Nb6SeTe [Pm-3, No. 200] | HSE | unit cell volume (8 atoms) 138.2 Å³
NbAl3 [P4/mmm] | HSE | unit cell volume (4 atoms) 66.57 Å³
ZnBi2TiO6 [P4mm] | PBE+D3(BJ) | unit cell volume (10 atoms) 135.6 Å³
Co2Ni3Si10 [Immm] | GFN1-xTB (tight binding) | unit cell volume (30 atoms) 429.0 Å³
YAlO3 [R32] | MACE-MPA-0 (machine-learned potential) | unit cell volume (hexagonal axes) 351.6 Å³ | number of atoms in the cell 30 | volume per atom 11.72 Å³
BaTiS3 [Pm-3m] | r²SCAN | unit cell volume (5 atoms) 112.0 Å³ | volume per atom 22.39 Å³
LiFePO4 [Pnma] | GGA-PBEsol | unit cell volume (Z = 4) 285.6 Å³ | volume per atom 10.20 Å³
Ba2Pt2Sr [R-3, No. 148] | r²SCAN | unit cell volume (hexagonal axes, Z = 9) 1473 Å³
Pt2RhRu5 [P3m1, No. 156] | GGA-PBEsol | unit cell volume (8 atoms) 110.5 Å³ | volume per atom 13.81 Å³
NiO6Sr2Te [I4/m, No. 87] | PET-OMat-S (machine-learned potential) (remark: not the ground state) | unit cell volume (Z = 2) 256.9 Å³
BaCdPt4 [F-43m, No. 216] | AM05 | unit cell volume 455.0 Å³ | number of atoms in the cell 24
InLiO2 [P6_3/mmc, No. 194] | MACE-MPA-0 (machine-learned potential) | unit cell volume 112.0 Å³ | number of formula units Z 2
simple cubic Sb | PET-OMat-S (machine-learned potential) | unit cell volume 29.61 Å³ | number of atoms in the cell 1
Ga2ThI6 [P21/c] | r²SCAN+rVV10 | unit cell volume 727.6 Å³ | number of formula units Z 2
C4NbTi2W [P4mm, No. 99] | r²SCAN | unit cell volume (Z = 1) 83.78 Å³ | volume per atom 10.47 Å³
MgO4Zn3 [Cm, No. 8] | LDA | unit cell volume 185.3 Å³ | number of atoms in the cell 16